- pseudowollastonite (calcium metasilicate) [C2/c], Si-site P, site 8f at 0.21 0.46 0.12: r2SCAN with HSE06 band edges transition level above valence band (+1/-1) 4.77 eV, transition level below conduction band (+1/-1) 1.77 eV